DFT results

Mn3InC (Pm-3m)
functional: r2SCAN
real permittivity ε′ at 633 nm: 1.6
absorptive part ε_2 of the complex permittivity for 633 nm light: 19

YSi (Pnma)
functional: r2SCAN
real permittivity ε′ at 633 nm: 7.0
absorptive part ε_2 of the complex permittivity for 633 nm light: 13

In (Fmmm)
functional: r2SCAN
real permittivity ε′ at 633 nm: -33
absorptive part ε_2 of the complex permittivity for 633 nm light: 18

GaZn₃Y₂ (Pmm2)
functional: r2SCAN
real permittivity ε′ at 633 nm: -5.8
absorptive part ε_2 of the complex permittivity for 633 nm light: 10

InCu₆ (R-3)
functional: r2SCAN
real permittivity ε′ at 633 nm: -12
absorptive part ε_2 of the complex permittivity for 633 nm light: 6.1

MgPd3Sn (C2/c)
functional: r2SCAN
real permittivity ε′ at 633 nm: -7.7
absorptive part ε_2 of the complex permittivity for 633 nm light: 9.0

Zn₄LaSr (Pmmm)
functional: r2SCAN
real permittivity ε′ at 633 nm: -9.1
absorptive part ε_2 of the complex permittivity for 633 nm light: 8.7

InAuPt₆ (P4/mmm)
functional: r2SCAN
real permittivity ε′ at 633 nm: -9.7
absorptive part ε_2 of the complex permittivity for 633 nm light: 22